Calculated properties

When Ni$_\text{i}$ diffusion in garnet Al$_{5}$Y$_{3}$O$_{12}$ (q=0) is calculated with RPA+ on r²SCAN's orbitals (remark: this method missed its lab check), the migration energy for three-dimensional diffusion is 0.70 eV. When U$_{2}$SbAsSe$_{2}$ (space group P-4m2) (superlattice period 1 + 1) is calculated with BEEF-vdW, the electronic density of states near the Fermi level (within about 0.4 eV) is 1.475 states/eV per atom, the spin polarisation of the electronic states near the Fermi level is 83.72 % and the largest local spin magnetic moment μ$_{spin}$ is 2.503 Bohr magnetons. We ran r²SCAN on rock-salt GeS (space group Fm-3m) and found that its B$_{0}$ is 68 GPa. Experiment gives GeS (alpha-SnS type, Pnma) a bulk modulus of 40.7 GPa. When Mg2Ge3O8 (space group C2/m) is calculated with r²SCAN, the average linear thermal expansion coefficient at 100 K is 1.5 ×10⁻⁶ K⁻¹, the average linear thermal expansion coefficient at 200 K is 4.5 ×10⁻⁶ K⁻¹, the average linear thermal expansion coefficient at 300 K is 6.4 ×10⁻⁶ K⁻¹, the average linear thermal expansion coefficient at 400 K is 7.4 ×10⁻⁶ K⁻¹, the average linear thermal expansion coefficient at 500 K is 7.9 ×10⁻⁶ K⁻¹ and the average linear thermal expansion coefficient at 700 K is 8.4 ×10⁻⁶ K⁻¹. When zirconium-site platinum (Pt$_\text{Zr}$) in glassy ZrO$_{2}$ (mean of the individual site values) is calculated with HSE (remark: this method failed its lab check; a learned potential made the glass), the transition level ε(2-/3-) measured from the VBM is 4.44 eV, the transition level ε(2-/3-) measured down from the CBM is 0.77 eV, the transition level ε(3-/4-) measured from the VBM is 3.85 eV, the transition level ε(3-/4-) measured down from the CBM is 1.36 eV, the transition level ε(0/2-) measured from the VBM is 2.58 eV and the transition level ε(0/2-) measured down from the CBM is 2.63 eV. We ran r²SCAN with spin–orbit coupling on MgBa$_{2}$P$_{2}$ (space group Ibam) (remark: The undoped crystal's own electrons and holes change the coefficient by 10 μV/K or more up to 10¹⁸ per cm³ at 900 K, and the second set's often at heavier doping and lower temperature too. Those values hang on the gap, and on giving electrons and holes the same relaxation time. r2SCAN usually makes a gap too narrow. HSE06 gives these bands a gap of 1.27 eV) and found that its thermopower S (undoped, a direction, 600 K) is -276 μV K⁻¹, its thermopower S (undoped, a direction, 900 K) is -268 μV K⁻¹, its undoped b-axis Seebeck coefficient at 600 K is 0 μV K⁻¹, its undoped b-axis Seebeck coefficient at 900 K is -140 μV K⁻¹, its Seebeck tensor component S$_{cc}$ at 600 K without doping is -192 μV K⁻¹ and its Seebeck tensor component S$_{cc}$ at 900 K without doping is -118 μV K⁻¹. We ran r²SCAN+rVV10 on a neutral Ge vacancy (6-fold site) in Ni6HfGe4 (space group P-6m2) (33-atom cell, from the pure elements) and found that its formation energy is 2.2 eV. When the (010) surface of BaPdCl4 (space group Pbcn) (6.2 Å film) is calculated with r²SCAN+D3(BJ), the γ$_{surf}$ is 0.3 J/m2.